HSE06 predicts that BaSnGe (P6₃/mmc, no. 194) has a calculated band gap with spin-orbit coupling of 0.00 eV.
r²SCAN gives a cubic Laves phase HfMo₂(331) slab a surface energy of 3.01 J/m2.
r²SCAN+rVV10 with HSE06 band edges predicts that N on Se's site in Mo2Se3S (P3m1) (site 1b at 1/3 2/3 0.87, in the growth that favours it most) has a formation energy with Fermi level at valence band top (charge 0) of 1.53 eV and a formation energy with Fermi level at valence band top (charge -1) of 1.76 eV.
r²SCAN predicts that La₂Cu₃AlGe₄ (P-4m2, no. 115) has a reflectance (450 nm) of 52 %, a reflectance (550 nm) of 54 %, a reflectance (633 nm) of 53 % and a reflectance (650 nm) of 53 %.